| Formula | Space group | Functional | Result |
|---|---|---|---|
| Zn3NbHf4 | P4/mmm | r²SCAN | worst-axis ρ_0λ 35.9 ×10⁻¹⁶ Ω m² |
| IrY5 | C2/m | r²SCAN | worst-axis ρ_0λ 51.9 ×10⁻¹⁶ Ω m² |
| Al8CuSc2 | P4/mmm | r²SCAN | worst-axis ρ_0λ 23.4 ×10⁻¹⁶ Ω m² |
| Sn2Zr3 | P4/mbm | r²SCAN | worst-axis ρ_0λ 21.7 ×10⁻¹⁶ Ω m² |
| SnRhTe4 | C2/m | r²SCAN+rVV10 | worst-axis ρ_0λ 54.0 ×10⁻¹⁶ Ω m² |
| CuRh4Ni5 | C2/m | r²SCAN | worst-axis ρ_0λ 10.5 ×10⁻¹⁶ Ω m²; transport spin polarization P_t 39 % |
| ZnTi2B2 | Cmmm | r²SCAN | worst-axis ρ_0λ 21.5 ×10⁻¹⁶ Ω m² |
| Pd5LaAs2 | Immm | r²SCAN | worst-axis ρ_0λ 23.5 ×10⁻¹⁶ Ω m² |
| Ni2USiC | Cmcm | r²SCAN | worst-axis ρ_0λ 33.6 ×10⁻¹⁶ Ω m² |
| Zn2Rh3Si | Cmmm | r²SCAN | worst-axis ρ_0λ 18.5 ×10⁻¹⁶ Ω m² |
| RhWP2 | P6_3/mmc | r²SCAN | worst-axis ρ_0λ 14.4 ×10⁻¹⁶ Ω m² |
| Ga4Au3Ba | P4/mmm | r²SCAN | worst-axis ρ_0λ 32.9 ×10⁻¹⁶ Ω m² |
| GaIn2MgBa | I-4m2 | r²SCAN | worst-axis ρ_0λ 39.6 ×10⁻¹⁶ Ω m² |
| Al4Cu3PtLa2 | P-4m2 | r²SCAN | worst-axis ρ_0λ 21.2 ×10⁻¹⁶ Ω m² |
| Al6ScY2 | P6/mmm | r²SCAN | worst-axis ρ_0λ 22.5 ×10⁻¹⁶ Ω m² |
| WVO4 | Pbcn | r²SCAN+U | worst-axis ρ_0λ 846 ×10⁻¹⁶ Ω m²; transport spin polarization P_t 100 % |
| FeCrVTi | P4mm | r²SCAN | worst-axis ρ_0λ 11.0 ×10⁻¹⁶ Ω m²; transport spin polarization P_t -17 % |
| SnNi2Tb2 | P4/mbm | r²SCAN | worst-axis ρ_0λ 20.8 ×10⁻¹⁶ Ω m² |
| AlCoTa | P-62m | r²SCAN | worst-axis ρ_0λ 128 ×10⁻¹⁶ Ω m²; transport spin polarization P_t 94 % |
| Bi4NiPa2 | P-4m2 | r²SCAN+rVV10 | worst-axis ρ_0λ 128 ×10⁻¹⁶ Ω m² |
| Zn3Ir | I4/mmm | r²SCAN | worst-axis ρ_0λ 17.5 ×10⁻¹⁶ Ω m² |
| Zn4Ag2Ca3 | C2/m | r²SCAN | worst-axis ρ_0λ 27.6 ×10⁻¹⁶ Ω m² |
| Rh4NbTi5 | P4/mmm | r²SCAN | worst-axis ρ_0λ 40.6 ×10⁻¹⁶ Ω m² |
| W2La2N5 | P4/mmm | r²SCAN | worst-axis ρ_0λ 25.9 ×10⁻¹⁶ Ω m² |